{"formula": "Ba1 Lu4 O8 Pb1", "sg": "No. 38", "xc": "PBEsol", "cell volume V (28 atoms) [Å³]": 405.7}
{"formula": "In4 S1 Se3", "sg": "No. 156", "xc": "PET-OMat-S+D3(BJ) (machine-learned potential)", "cell volume V [Å³]": 228.2, "number of atoms in the cell": 8}
{"formula": "LaMgAu4In2", "sg": "R-3m", "xc": "r²SCAN", "cell volume V (hexagonal axes) [Å³]": 515.3, "number of formula units Z": 3, "volume per atom [Å³]": 21.47}
{"formula": "K2ZnO2", "sg": "Ibam", "xc": "HSE06", "cell volume V (Z = 4) [Å³]": 338.8}
{"formula": "Ge2 S1 Se1", "sg": "No. 123", "xc": "rev-vdW-DF2", "cell volume V [Å³]": 84.79, "number of atoms in the cell": 4}
{"formula": "Al3 Cu1 Nb2", "sg": "No. 194", "xc": "PBEsol", "cell volume V [Å³]": 178.6, "number of formula units Z": 2}
{"formula": "Ag1 Cu3 Pd5", "sg": "No. 119", "xc": "r²SCAN", "cell volume V [Å³]": 290.3, "number of formula units Z": 2, "volume per atom [Å³]": 16.13}
{"formula": "Cu1 In1 Ni1", "sg": "No. 38", "xc": "SevenNet-l3i5 (machine-learned potential)", "cell volume V [Å³]": 197.9, "number of atoms in the cell": 12}